Simulation summary

formula, symmetry, case, method, remark, result
KNaNdTaO5, "P4/nmm, no. 129", self-trapped hole polaron, DFT (r2SCAN), -, trapping energy 0.81 eV; level above valence band 2.54 eV; distortion energy 1.73 eV
B1 CdO, -, self-trapped hole polaron, DFT (r2SCAN), no self-trapped carrier was found, trapping energy 0.00 eV
YInF6, Fm-3m, self-trapped hole, DFT (r2SCAN), -, trapping energy 1.83 eV; level above valence band 4.36 eV; distortion energy 2.53 eV; hopping barrier 0.26 eV
SrCa2Se3, "P-3m1, no. 164", excess electron self-trapped as a small polaron, r2SCAN+rVV10, no self-trapped carrier was found, trapping energy 0.00 eV
spurrite Ca5Si2O8(CO3), -, excess electron self-trapped as a small polaron, DFT (r2SCAN), -, trapping energy 1.96 eV; level below conduction band 4.59 eV; distortion energy 2.63 eV; hopping barrier 1.13 eV
Ag2AlBSe4, "I-4, no. 82", excess electron self-trapped as a small polaron, DFT (r2SCAN), no self-trapped carrier was found, trapping energy 0.00 eV